DFT results

Within PET-OMat-S (machine-learned potential), YPt₂Sb (P6₃/mmc) is found to have a lowest zone-center optical phonon frequency (negative if imaginary) of 54.83 1/cm. tantalum nickel sulfide (Cmcm) was studied in r2SCAN+SOC (remark: The undoped crystal's own electrons and holes change the coefficient by 10 μV/K or more up to 10²⁰ per cm³ at 300 K, up to 10²⁰ at 600 K and up to 10²¹ at 900 K, and the second set's often at heavier doping and lower temperature too. Those values, of which some even have their sign reversed, hang on the gap, and on giving electrons and holes the same relaxation time. r2SCAN usually makes a gap too narrow. HSE06 gives these bands a gap of 0.46 eV), where its undoped a-axis Seebeck coefficient at 300 K equals -28 uV/K, its undoped a-axis Seebeck coefficient at 600 K equals -39 uV/K, its undoped a-axis Seebeck coefficient at 900 K equals -58 uV/K, its intrinsic b-axis thermopower at 300 K equals -160 uV/K, its intrinsic b-axis thermopower at 600 K equals -144 uV/K and its intrinsic b-axis thermopower at 900 K equals -82 uV/K. Pb3Ge2SeTe4 (R3m) was studied in HSE06 hybrid DFT, where its calculated Eg (direct) equals 0.812 eV and its reciprocal of the direction-averaged inverse hole effective mass equals 0.090 m_e. Within r2SCAN+rVV10, K₂Sm₂USe₆ (C2/m) is found to have a Vzz(K) of -1.14 ×10²¹ V/m², an electric field gradient asymmetry η at the potassium nucleus of 0.08, a magnitude of e²qQ/h at the K site of 1.67 MHz and a frequency of the uppermost K NQR line of 0.835 MHz.